NpAsSe (space group P4/nmm, no. 129), neutral point defect V<sub>Np</sub>, 24-atom cell
functional: r²SCAN
density of states within about 0.4 eV of the Fermi energy: 0.617 states/eV per atom
DOS spin polarization near E<sub>F</sub>: 66.20 %
net μ<sub>spin</sub> per cell: 23.52 μB
maximum local spin moment: 3.529 μB

Cu<sub>3</sub>NiAl<sub>4</sub> (space group P4/mmm, no. 123)
functional: r²SCAN+rVV10
density of states within about 0.4 eV of the Fermi energy: 0.213 states/eV per atom

ordered Sn<sub>0.2</sub>Ge<sub>0.6</sub>Si<sub>0.2</sub> (space group P1, no. 1)
functional: r²SCAN
density of states within about 0.4 eV of the Fermi energy: 0.042 states/eV per atom

Ca<sub>2</sub>Ir<sub>3</sub>PtSi<sub>4</sub> (space group C222, no. 21), point defect Fe<sub>Ir</sub> (4-fold site), 1 in 9
functional: HSE
density of states within about 0.4 eV of the Fermi energy: 0.352 states/eV per atom

La<sub>6</sub>As<sub>2</sub>SbBi<sub>3</sub> (space group C2/m, no. 12), at 3 GPa
functional: r²SCAN
density of states within about 0.4 eV of the Fermi energy: 0.150 states/eV per atom

La4BiAs2Te (space group P2/m)
functional: TASK
density of states within about 0.4 eV of the Fermi energy: 0.306 states/eV per atom

Heusler FeCo<sub>2</sub>Ga
functional: r²SCAN
density of states within about 0.4 eV of the Fermi energy: 0.455 states/eV per atom
DOS spin polarization near E<sub>F</sub>: -18.43 %
maximum local spin moment: 2.914 μB

CaCuAuSn<sub>2</sub> (space group P2/c, no. 13), 2 + 2 superlattice
functional: GGA-PBEsol
density of states within about 0.4 eV of the Fermi energy: 0.383 states/eV per atom

MgScSe<sub>2</sub> (space group P-3m1, no. 164), point defect N<sub>Se</sub> (next to 3 Mg and 3 Sc), 1 in 18
functional: r²SCAN+D3(BJ)-ATM+SOC
density of states within about 0.4 eV of the Fermi energy: 0.313 states/eV per atom

SrInBi<sub>2</sub> (space group P4/mmm, no. 123), neutral point defect Sr<sub>i</sub>, 32-atom cell
functional: WC
density of states within about 0.4 eV of the Fermi energy: 0.445 states/eV per atom

ordered Zr<sub>0.5</sub>Ti<sub>0.5</sub>N (space group P-6, no. 174)
functional: HSE
density of states within about 0.4 eV of the Fermi energy: 0.449 states/eV per atom

Hf<sub>5</sub>ZrS<sub>3</sub> (space group R3, no. 146)
functional: N12
density of states within about 0.4 eV of the Fermi energy: 0.362 states/eV per atom
enthalpy of mixing ΔH<sub>mix</sub> from the P-3m1 end members Zr<sub>2</sub>S and Hf<sub>2</sub>S: 0.788 meV atom⁻¹